- tetragonal LiIrSn₄ [I4/mcm]: r²SCAN+rVV10 cell volume V 492.5 Å³, number of formula units Z 4
- trigonal FeTiIrO₆ [P3̄1c]: r²SCAN+U unit cell volume (Z = 2) 188.1 Å³
- rhombohedral calcium titanium trioxide [R3̄]: rigid-ion Morse (force field) cell volume V (hexagonal axes, 30 atoms) 370.7 Å³
- Sb2MnFeO6 [R3]: DFT (PBE) (remark: not the ground state) cell volume (hexagonal axes) 392.2 Å³, number of atoms in the cell 30